Simulation summary

HfCdCaS4 (P4_122, #91) by r2SCAN meta-GGA → unit-cell volume (28 atoms) 671.4 Å³
zirconium germanate (P-42_1m, #113) by SevenNet-l3i5 (machine-learned potential) → conventional cell volume (12 atoms) 138.1 Å³
Ti10SiGe (C2/m, #12) by PET-OMAD-S (machine-learned potential) → unit-cell volume (24 atoms) 377.9 Å³
molybdenum disulfide (P4_2/mnm, #136) by WC → cell volume (6 atoms) 108.1 Å³
magnesium aluminate spinel (Fd-3m, #227) by HSE06 hybrid DFT → unit-cell volume (Z = 8) 527.0 Å³
Al2Ti2NiCoRh2 (Cmmm, #65) by PET-OMat-S (machine-learned potential) → cell volume V 217.4 Å³, number of atoms in the cell 16
Co4NdB4 (P4_2/n, #86) by r2SCAN meta-GGA → unit cell volume (18 atoms) 186.5 Å³, volume per atom 10.36 Å³
Ga2La2O2Se3S (Pmc2_1, #26) by r2SCAN+D3(BJ) → unit cell volume 393.9 Å³, number of formula units Z 2, volume per atom 19.70 Å³
diiron silicide (I4/mmm, #139) by DFT (PBEsol) → unit cell volume 62.40 Å³, number of formula units Z 2, volume per atom 10.40 Å³
InGa2Sb3 (Cm) by SevenNet-0 (machine-learned potential) → conventional cell volume (12 atoms) 386.1 Å³
W2CoNiSi2 (R-3m) by DFT (PBEsol) → volume of the unit cell (hexagonal axes, 18 atoms) 263.2 Å³, volume per atom 14.62 Å³
Si2Ge (P6_3/mmc, #194) by MACE-MPA-0 (machine-learned potential) → cell volume (6 atoms) 98.95 Å³